Calculated properties

| Compound | Symmetry | Method | Result |
|---|---|---|---|
| Mn2FeCl6 | Pnnm | DFT-HSE06 | unit-cell volume (Z = 2) 400.9 Å³ |
| Cs2IBr3F2 | I4mm | DFT (LDA) | unit-cell volume 507.9 Å³; number of formula units Z 2 |
| Sc2Hf3B2C4 | R-3m | DFT-r2SCAN | unit-cell volume (hexagonal axes) 393.7 Å³; number of atoms in the cell 33; volume per atom 11.93 Å³ |
| Mg5ZnCdSe7 | Imm2 | DFT (LDA) | unit-cell volume 563.9 Å³; number of formula units Z 2; volume per atom 20.14 Å³ |